DFT (r2SCAN) predicts that Rh$_6$Fe$_5$Mn (Cmmm) has a ρ × λ (worst axis) of 17.1 ×10⁻¹⁶ Ω m² and a transport spin polarization P$_t$ of 67 %.